DFT results

r2SCAN predicts that Ba3Cu2Sn4 (C2/m) has an elastic constant C$_{44}$ of 24.4 GPa, an elastic constant C$_{55}$ of 26.6 GPa, an elastic constant C$_{66}$ of 23.3 GPa, an elastic constant C$_{15}$ of -4.7 GPa, an elastic constant C$_{25}$ of -7.2 GPa and an elastic constant C$_{35}$ of -7.6 GPa.
r2SCAN predicts that La2ZnO4 (Pnma) has an elastic constant C$_{11}$ of 171 GPa, an elastic constant C$_{12}$ of 78.3 GPa, an elastic constant C$_{13}$ of 66.7 GPa, an elastic constant C$_{22}$ of 179 GPa, an elastic constant C$_{23}$ of 57.8 GPa and an elastic constant C$_{33}$ of 116 GPa.